Simulation summary

Within r²SCAN+U, LaCrTeO6 (space group P-31c) (at 300 K) is found to have a cubic forces at classical thermal displacements percent of harmonic of 14, a four phonon percent of heat carrying phonons scattering of 5 and a tunnelling percent of conductivity of 4.
The (100) face of orthorhombic VO<sub>2</sub> (space group Pca2<sub>1</sub>, No. 29) (terminated by O over O and V, from the bulk band edges) was studied in HSE06 hybrid DFT, where its surface electron affinity equals 6.63 eV.
amorphous C<sub>78</sub>H<sub>22</sub> (2.661 g/cm3) was studied in r²SCAN+rVV10 (remark: a learned potential made the glass; the glass is under strong stress), where its harmonic heat capacity (500 K) equals 1.36 J/(g K) and its harmonic heat capacity (600 K) equals 1.58 J/(g K).
Within DD-RSH-CAM, O vacancy in bixbyite In2O3 (space group Ia-3) (remark: further charges may be stable) is found to have an emission width at 300 K (hole capture at charge +1) of 0.48 eV.
Within GAM, tetragonal YHf<sub>2</sub>TaO<sub>8</sub> (space group I-4m2, No. 119) is found to have a mean electron mass of 1.42 m_e.
Within r²SCAN+U+rVV10, α-CrO(OH) (space group R3m, No. 160) is found to have a mean electron mass of 1.60 m_e.
Within r2SCAN meta-GGA, Ba2NbVO6 (space group I4/mmm) is found to have a largest atomic moment of 1.42 μB, a magnetisation of 0.00 T, a size of the spin polarisation at Fermi level of 0.00 % and a lead of parallel spins over the best other order of -26 meV per magnetic atom.
tetragonal CmOBr (space group P4/nmm, No. 129) was studied in r²SCAN+rVV10, where its distance to the next valence band of its spin equals 0.47 eV.
tetragonal Sr<sub>2</sub>NiN<sub>2</sub> (space group I4/mmm, No. 139) (600 K) was studied in r2SCAN meta-GGA, where its cubic forces at classical thermal displacements percent of harmonic equals 27, its four phonon percent of heat carrying phonons scattering equals 16 and its tunnelling percent of conductivity equals 5.
triclinic CuTiF<sub>6</sub> (space group P-1, No. 2) was studied in r²SCAN and HSE06, where its electronic permittivity equals 2.48, its ionic permittivity equals 5.37, its refractive index equals 1.58, its birefringence equals 0.036, its reflectance below the gap equals 0.050 and its electronic polarisability equals 7.99 Å³ per formula unit.
triclinic C<sub>10</sub>H<sub>8</sub>O<sub>2</sub> (space group P-1, No. 2) was studied in HSE06 hybrid DFT, where its computed least direct gap equals 5.10 eV and its computed band gap with spin-orbit coupling equals 4.89 eV.
tetragonal Ag<sub>2</sub>BeGeO<sub>4</sub> (space group I-4, No. 82) was studied in r2SCAN meta-GGA, where its field gradient's asymmetry (O) equals 0.33, its quadrupole coupling size (O) equals 4.76 MHz and its highest NQR line (O) equals 1.40 MHz.
rhombohedral KPd<sub>2</sub>O<sub>3</sub> (space group R-3m, No. 166) (600 K) was studied in r2SCAN meta-GGA, where its lattice thermal conductivity within one 100 nm grain (a) equals 4.4 W/(m K), its lattice thermal conductivity within one 100 nm grain (b) equals 4.4 W/(m K) and its lattice thermal conductivity within one 100 nm grain (c) equals 1.0 W/(m K).
monoclinic SrTiF<sub>5</sub> (space group C2/c, No. 15) (under 4.5 GPa pressure) was studied in r²SCANh, where its volume equals 13.1 Å³/atom.
SrRh4B4 (space group P42/n) was studied in r2SCAN meta-GGA, where its absorption of a small sphere in water (400 to 700 nm) equals 14 μm²/μm³ and its absorption of a small sphere in water (700 to 1350 nm) equals 4.7 μm²/μm³.
P63/mmc Ti3Al(0001) on R-3m Bi2Te3(0001) was studied in r²SCAN+rVV10, where its shortest distance across equals 2.68 Å.